tetragonal AuAg$_{2}$Pd (#139) by r²SCAN → states at the Fermi level per eV per atom of its element (Pd 4d) 0.23, states at the Fermi level per eV per atom of its element (Ag 4d) 0.061, states at the Fermi level per eV per atom of its element (Au 5d) 0.055
tetragonal Ru$_{5}$TiSc$_{4}$ (#123) by r²SCAN → states at the Fermi level per eV per atom of its element (Sc 3d) 0.39, states at the Fermi level per eV per atom of its element (Ti 3d) 0.45, states at the Fermi level per eV per atom of its element (Ru 4d) 0.57
monoclinic RhSc$_{2}$Ge$_{3}$ (#8) by r²SCAN → states at the Fermi level per eV per atom of its element (Sc 3d) 0.75, states at the Fermi level per eV per atom of its element (Rh 4d) 0.42, states at the Fermi level per eV per atom of its element (Ge 4s) 0.047, states at the Fermi level per eV per atom of its element (Ge 4p) 0.27
monoclinic CoFeAs$_{4}$ (#10) by r²SCAN → states at the Fermi level per eV per atom of its element (Fe 3d) 0.26, states at the Fermi level per eV per atom of its element (Co 3d) 0.14, states at the Fermi level per eV per atom of its element (As 4s) 0.007, states at the Fermi level per eV per atom of its element (As 4p) 0.067
monoclinic Mn$_{8}$Nb$_{3}$Zr (#8) by r²SCAN → states at the Fermi level per eV per atom of its element (Zr 4d) 0.76, states at the Fermi level per eV per atom of its element (Nb 4d) 0.91, states at the Fermi level per eV per atom of its element (Mn 3d) 0.53
monoclinic RhLa$_{4}$Sb (#15) by r²SCAN → states at the Fermi level per eV per atom of its element (La 5d) 0.74, states at the Fermi level per eV per atom of its element (La 4f) 0.088, states at the Fermi level per eV per atom of its element (Rh 4d) 0.21, states at the Fermi level per eV per atom of its element (Sb 5s) 0.020, states at the Fermi level per eV per atom of its element (Sb 5p) 0.16
tetragonal CuTlSe$_{2}$ (#122) by r²SCAN → states at the Fermi level per eV per atom of its element (Tl 6s) 0.001, states at the Fermi level per eV per atom of its element (Tl 6p) 0.001, states at the Fermi level per eV per atom of its element (Cu 3d) 0.038, states at the Fermi level per eV per atom of its element (Se 4p) 0.030
TbPtSn (P-62m) by r²SCAN → states at the Fermi level per eV per atom of its element (Tb 5d) 0.36, states at the Fermi level per eV per atom of its element (Pt 5d) 0.14, states at the Fermi level per eV per atom of its element (Sn 5s) 0.027, states at the Fermi level per eV per atom of its element (Sn 5p) 0.17
Pt12Cu3Al (P4/mmm) by r²SCAN → states at the Fermi level per eV per atom of its element (Pt 5d) 0.82, states at the Fermi level per eV per atom of its element (Cu 3d) 0.29, states at the Fermi level per eV per atom of its element (Al 3p) 0.13
orthorhombic Cu$_{5}$PdSc$_{6}$ (#65) by r²SCAN → states at the Fermi level per eV per atom of its element (Sc 3d) 0.76, states at the Fermi level per eV per atom of its element (Pd 4d) 0.13, states at the Fermi level per eV per atom of its element (Cu 3d) 0.11
monoclinic Al$_{4}$Zn$_{2}$Ca$_{3}$ (#12) by r²SCAN → states at the Fermi level per eV per atom of its element (Ca 3d) 0.35, states at the Fermi level per eV per atom of its element (Zn 3d) 0.007, states at the Fermi level per eV per atom of its element (Al 3p) 0.30
high-temperature Ir$_{2}$LaSi$_{2}$ by r²SCAN → states at the Fermi level per eV per atom of its element (La 5d) 0.68, states at the Fermi level per eV per atom of its element (La 4f) 0.093, states at the Fermi level per eV per atom of its element (Ir 5d) 0.43, states at the Fermi level per eV per atom of its element (Si 3p) 0.38
FeIr3 (Cmmm) by r²SCAN → states at the Fermi level per eV per atom of its element (Fe 3d) 0.69, states at the Fermi level per eV per atom of its element (Ir 5d) 0.73
orthorhombic AgCu$_{2}$Sr$_{2}$ (#71) by r²SCAN → states at the Fermi level per eV per atom of its element (Sr 4d) 0.53, states at the Fermi level per eV per atom of its element (Cu 3d) 0.077, states at the Fermi level per eV per atom of its element (Ag 4d) 0.028
La2Au3ZnSi4 (P-4m2) by r²SCAN → states at the Fermi level per eV per atom of its element (La 5d) 0.26, states at the Fermi level per eV per atom of its element (La 4f) 0.075, states at the Fermi level per eV per atom of its element (Au 5d) 0.077, states at the Fermi level per eV per atom of its element (Zn 3d) 0.010, states at the Fermi level per eV per atom of its element (Si 3p) 0.22
orthorhombic LaSrGe$_{3}$ (#63) by r²SCAN → states at the Fermi level per eV per atom of its element (Sr 4d) 0.44, states at the Fermi level per eV per atom of its element (La 5d) 0.57, states at the Fermi level per eV per atom of its element (La 4f) 0.16, states at the Fermi level per eV per atom of its element (Ge 4s) 0.065, states at the Fermi level per eV per atom of its element (Ge 4p) 0.29
monoclinic Ga$_{2}$Cu$_{2}$Ba$_{3}$ (#12) by r²SCAN → states at the Fermi level per eV per atom of its element (Ba 5d) 0.58, states at the Fermi level per eV per atom of its element (Cu 3d) 0.081, states at the Fermi level per eV per atom of its element (Ga 4s) 0.042, states at the Fermi level per eV per atom of its element (Ga 4p) 0.89
monoclinic Bi$_{2}$In$_{2}$Au$_{7}$Ag (#12) by r²SCAN → states at the Fermi level per eV per atom of its element (Ag 4d) 0.043, states at the Fermi level per eV per atom of its element (Au 5d) 0.098, states at the Fermi level per eV per atom of its element (In 5s) 0.12, states at the Fermi level per eV per atom of its element (In 5p) 0.45, states at the Fermi level per eV per atom of its element (Bi 6s) 0.024, states at the Fermi level per eV per atom of its element (Bi 6p) 0.68
orthorhombic SnTi$_{2}$Hf$_{3}$ (#65) by r²SCAN → states at the Fermi level per eV per atom of its element (Hf 5d) 0.53, states at the Fermi level per eV per atom of its element (Ti 3d) 0.58, states at the Fermi level per eV per atom of its element (Sn 5s) 0.013, states at the Fermi level per eV per atom of its element (Sn 5p) 0.11
CaZrAs2 (R-3m) by r²SCAN → states at the Fermi level per eV per atom of its element (Ca 3d) 0.072, states at the Fermi level per eV per atom of its element (Zr 4d) 0.19, states at the Fermi level per eV per atom of its element (As 4s) 0.001, states at the Fermi level per eV per atom of its element (As 4p) 0.097
tetragonal TiScSb (#139) by r²SCAN → states at the Fermi level per eV per atom of its element (Sc 3d) 0.92, states at the Fermi level per eV per atom of its element (Ti 3d) 0.90, states at the Fermi level per eV per atom of its element (Sb 5s) 0.003, states at the Fermi level per eV per atom of its element (Sb 5p) 0.054
Sr2PdPt3Ga4 (P-4m2) by r²SCAN → states at the Fermi level per eV per atom of its element (Sr 4d) 0.39, states at the Fermi level per eV per atom of its element (Pd 4d) 0.29, states at the Fermi level per eV per atom of its element (Pt 5d) 0.30, states at the Fermi level per eV per atom of its element (Ga 4s) 0.073, states at the Fermi level per eV per atom of its element (Ga 4p) 0.48
monoclinic Ir$_{2}$Th$_{3}$Ge$_{4}$ (#12) by r²SCAN → states at the Fermi level per eV per atom of its element (Th 6d) 0.40, states at the Fermi level per eV per atom of its element (Th 5f) 0.13, states at the Fermi level per eV per atom of its element (Ir 5d) 0.24, states at the Fermi level per eV per atom of its element (Ge 4s) 0.013, states at the Fermi level per eV per atom of its element (Ge 4p) 0.15
monoclinic MnSbSe (#14) by r²SCAN → states at the Fermi level per eV per atom of its element (Mn 3d) 0.11, states at the Fermi level per eV per atom of its element (Sb 5s) 0.018, states at the Fermi level per eV per atom of its element (Sb 5p) 0.39, states at the Fermi level per eV per atom of its element (Se 4p) 0.14